First-principles data

Compound	Symmetry	Theory	Resistivity times mean free path along worst axis [×10⁻¹⁶ Ω m²]
CaNi2GeSi	I4mm	r2SCAN	11.6